Crystal	Symmetry	Method	Largest linear electro-optic coefficient [pm/V]	Largest EO figure of merit n³r [pm/V]	Maximum n³r/ε with ε along the applied field [pm/V]
Ho3CuSiS7	P63, No. 173	r2SCAN	1.31	22.7	1.36